BaPtAu3 in P63/mmc by r2SCAN => mean net atomic charge of Ba from Bader analysis 1.42 e, mean net atomic charge of Pt from Bader analysis -0.23 e, mean net atomic charge of Au from Bader analysis -0.40 e